Computed values

rhombohedral Rb3NaEr2(IO3)F9 in R3m | DFT (r2SCAN) | unit cell volume (hexagonal axes): 1006 Å³ | number of atoms in the cell: 57
cubic Pd4Be3Si in Fd-3m | DFT (r2SCAN) | unit cell volume (Z = 16): 1517 Å³
rhombohedral cesium dichloroiodate in R-3m | hybrid DFT (HSE06) | unit cell volume (hexagonal axes): 453.7 Å³ | number of formula units Z: 3 | volume per atom: 37.81 Å³
monoclinic ZrTaSi2PS in P21/m | DFT (r2SCAN) | volume of the unit cell (12 atoms): 194.5 Å³ | volume per atom: 16.21 Å³
tetragonal Ba2Ag in I4/mmm | BEEF-vdW | unit cell volume: 267.4 Å³ | number of atoms in the cell: 6
Ba3Zr2Se3S4 in I4/mmm | r2SCAN+rVV10 | cell volume: 666.7 Å³ | number of atoms in the cell: 24
Li2RaSiS4 in I-42m | r2SCAN+D4 | cell volume: 362.9 Å³ | number of formula units Z: 2 | volume per atom: 22.68 Å³
orthorhombic Ca2Rh2As in Fdd2 | DFT (r2SCAN) | unit-cell volume: 830.4 Å³ | number of atoms in the cell: 40
monoclinic Rb3Bi3Te2SSe3 in Cm | r2SCAN+rVV10 | conventional cell volume (24 atoms): 798.0 Å³ | volume per atom: 33.25 Å³
trigonal MoBS3 in P-3m1 | r2SCAN+rVV10 | cell volume V: 162.8 Å³ | number of formula units Z: 2 | volume per atom: 16.28 Å³
monoclinic Br2ICl in C2/m | rVV10 (remark: doubtful: it relaxed to a cell whose proportions differ from the given one's by over 8%) | unit cell volume (Z = 4): 517.8 Å³ | volume per atom: 32.36 Å³
Sr2PbO4 in Pbam | r2SCAN+rVV10 | conventional cell volume (Z = 2): 216.9 Å³
tetragonal tungsten tetrachloride oxide in I4 | DFT-PBE | cell volume: 371.2 Å³ | number of atoms in the cell: 12
B1 strontium monotelluride | DFT-PBE | unit cell volume: 304.1 Å³ | number of formula units Z: 4 | volume per atom: 38.01 Å³
monoclinic W2Co2NiRh in C2 | SevenNet-l3i5 (machine-learned potential) | unit-cell volume: 156.9 Å³ | number of atoms in the cell: 12
monoclinic SrGaS3 in C2 | DFT (r2SCAN) | cell volume V: 3819 Å³ | number of atoms in the cell: 160 | volume per atom: 23.87 Å³
cubic Na(ClO4)He4 in F-43m | PBE0 | volume of the conventional unit cell (Z = 4): 683.2 Å³
tetragonal Sr2InTaO6 in I4/m | hybrid DFT (HSE06) | cell volume V (20 atoms): 267.8 Å³
InAlN2 in I-42d | PET-MAD-S 1.6 (machine-learned potential) | conventional cell volume (16 atoms): 203.6 Å³ | volume per atom: 12.73 Å³
hexagonal TiPt3 in P63/mmc | DFT (r2SCAN) | volume of the conventional unit cell (8 atoms): 120.6 Å³ | volume per atom: 15.07 Å³
hexagonal Pb3Se2Te in P-6m2 | PET-MAD-S 1.6 (machine-learned potential) | unit cell volume (Z = 2): 463.5 Å³ | volume per atom: 38.63 Å³
tetragonal Rb2TeF4Br2 in I4/mmm | MS2 | cell volume (Z = 2): 508.5 Å³
trigonal CdHg3Zn2Te6 in P3m1 | Stillinger-Weber (force field) | unit cell volume (Z = 1): 381.7 Å³
tetragonal Zr2TiZn5 in I4/mmm | DFT (r2SCAN) | unit cell volume: 260.8 Å³ | number of formula units Z: 2 | volume per atom: 16.30 Å³